{"formula": "SbCN3", "sg": "R-3c", "xc": "hybrid DFT (HSE06)", "computed smallest valence-to-conduction band separation at the same k-point [eV]": 2.54, "crystallographic density D_x [g cm⁻³]": 6.13, "energy above the convex hull of competing phases [meV atom⁻¹]": 426}
{"formula": "NaBaBi", "sg": "P-62m, No. 189", "xc": "hybrid DFT (HSE06)", "computed smallest valence-to-conduction band separation at the same k-point [eV]": 0.84}
{"formula": "RbTl2IBr2", "sg": "P-3m1, No. 164", "xc": "hybrid DFT (HSE06)", "computed smallest valence-to-conduction band separation at the same k-point [eV]": 3.35}
{"formula": "NpB2O6", "sg": "C2, No. 5", "xc": "hybrid DFT (HSE06)", "computed smallest valence-to-conduction band separation at the same k-point [eV]": 3.66}
{"formula": "LiHfTiO4", "sg": "Imma, No. 74", "xc": "hybrid DFT (HSE06)", "computed smallest valence-to-conduction band separation at the same k-point [eV]": 2.45}
{"formula": "Rb2FeScO4", "sg": "Pc, No. 7", "xc": "r2SCAN+rVV10", "computed smallest valence-to-conduction band separation at the same k-point [eV]": 2.79}
{"formula": "Mg2TeI2", "sg": "R-3m", "xc": "HSE06+D3", "computed smallest valence-to-conduction band separation at the same k-point [eV]": 3.22, "crystallographic density D_x [g cm⁻³]": 4.90, "energy above the convex hull of competing phases [meV atom⁻¹]": 12}
{"formula": "PbCdI2Br2", "sg": "C2/m, No. 12", "xc": "hybrid DFT (HSE06)", "computed smallest valence-to-conduction band separation at the same k-point [eV]": 3.69}
{"formula": "RbK3Cl5", "sg": "C2/m, No. 12", "xc": "r2SCAN+rVV10", "computed smallest valence-to-conduction band separation at the same k-point [eV]": 3.12}
{"formula": "Cs2BaSnTe4", "sg": "I-42m, No. 121", "xc": "hybrid DFT (HSE06)", "computed smallest valence-to-conduction band separation at the same k-point [eV]": 2.05}
{"formula": "YCl3", "sg": "C2/m", "xc": "hybrid DFT (HSE06)", "computed smallest valence-to-conduction band separation at the same k-point [eV]": 6.13}
{"formula": "Li4ThGeN4", "sg": "P21/m, No. 11", "xc": "hybrid DFT (HSE06)", "computed smallest valence-to-conduction band separation at the same k-point [eV]": 2.83}